1. CaMnSi (I4/mmm): DFT (r2SCAN) unit cell volume (12 atoms) 245.0 Å³, volume per atom 20.42 Å³
2. LiAlC (F-43m): WC volume of the unit cell 118.7 Å³, number of atoms in the cell 12, volume per atom 9.895 Å³
3. hexagonal AgPdGa (P6̄m2): hybrid DFT (HSE06) unit cell volume 48.13 Å³, number of formula units Z 1
4. tetragonal Na₃Ga₃SiSe₈ (P4/nbm): DFT (r2SCAN) volume of the conventional unit cell 750.0 Å³, number of atoms in the cell 30
5. Zn2CdSe3 (I212121): DFT (r2SCAN) conventional cell volume 532.2 Å³, number of formula units Z 4
6. tetragonal TaRhNiCu (I4̄m2): hybrid DFT (HSE06) cell volume (Z = 2) 106.0 Å³
7. monoclinic Al(OH)₂F (P2₁/c): r2SCAN+rVV10 cell volume 184.1 Å³, number of formula units Z 4
8. ScVCr2O6 (R3): DFT (r2SCAN) (remark: not the ground state) volume of the unit cell (hexagonal axes, Z = 3) 309.7 Å³
9. eta-MgZn2 (P63/mmc): DFT (r2SCAN) unit cell volume 193.8 Å³, number of formula units Z 4
10. Tl4PbBr6 (R-3c): r2SCAN+rVV10 unit cell volume (hexagonal axes, Z = 6) 2260 Å³
11. laitakarite (Bi₄Se₃): PET-OMAD-S+D3(BJ) (machine-learned potential) cell volume V (hexagonal axes, Z = 3) 588.2 Å³
12. orthorhombic Pt₅Al₃ (Cmmm): PET-OMat-S (machine-learned potential) unit cell volume 237.4 Å³, number of atoms in the cell 16, volume per atom 14.84 Å³
13. LaFe2Al (R-3m): HSE12s (remark: doubtful: the cell isn't fully relaxed) conventional cell volume (hexagonal axes) 274.6 Å³, number of formula units Z 3
14. monoclinic Tm₂V₃Ge₄ (P2₁/c): DFT (r2SCAN) cell volume V 308.0 Å³, number of atoms in the cell 18, volume per atom 17.11 Å³
15. trigonal CdHgZnTe₃ (P3m1): DFT (PBEsol) volume of the unit cell 192.0 Å³, number of formula units Z 1, volume per atom 32.00 Å³
16. trigonal CdHgSe₂ (P3m1): PBE+D3(BJ) cell volume 117.5 Å³, number of formula units Z 1
17. orthorhombic Rb₂CuP (Cmcm): r2SCAN+rVV10 unit cell volume (16 atoms) 454.7 Å³
18. trigonal Ga₃P₂N (P3m1): DFT (PBEsol) conventional cell volume (Z = 1) 102.6 Å³
19. monoclinic CrNp₂Cl₈ (C2/m): r2SCAN+U+rVV10 unit cell volume (Z = 2) 563.4 Å³
20. orthorhombic Ni₅Si₃ (Pbam): DFT (r2SCAN) conventional cell volume (Z = 2) 170.4 Å³, volume per atom 10.65 Å³
21. Mn3CoP4 (Pm): DFT (r2SCAN) cell volume V (8 atoms) 96.72 Å³
22. trigonal MnCr₂O₈ (P3̄): r2SCAN+U+rVV10 cell volume 141.6 Å³, number of formula units Z 1, volume per atom 12.87 Å³
23. monoclinic P₄S₃I₂ (P2₁/m): r2SCAN+D4 cell volume (18 atoms) 548.6 Å³, volume per atom 30.48 Å³
24. Mg3Hf4Zr2 (P-1): PET-OMAD-S (machine-learned potential) unit-cell volume (Z = 1) 199.8 Å³
25. Co2NbAl (P63/mmc): DFT (r2SCAN) conventional cell volume 109.2 Å³, number of atoms in the cell 8
26. monoclinic Na₂ZnCoO₄ (Pc): DFT (r2SCAN) conventional cell volume 214.1 Å³, number of formula units Z 2, volume per atom 13.38 Å³
27. hexagonal VWN₂ (P6̄m2): DFT (PBE) volume of the unit cell (Z = 1) 38.14 Å³
28. monoclinic CuMn₂F₆ (C2): DFT (r2SCAN) unit cell volume 661.5 Å³, number of formula units Z 6
29. cubic LiAsF₆ (Fm3̄m): DFT (PBEsol) unit cell volume 435.0 Å³, number of formula units Z 4
30. GdPtZn (Pnma): PBE+U unit-cell volume (Z = 4) 243.5 Å³
31. orthorhombic MnIr₅ (Cmmm): PET-OMat-S (machine-learned potential) unit cell volume (Z = 2) 169.6 Å³
32. tetragonal CsMgBi (P4/nmm): r2SCAN+rVV10 conventional cell volume (Z = 2) 226.9 Å³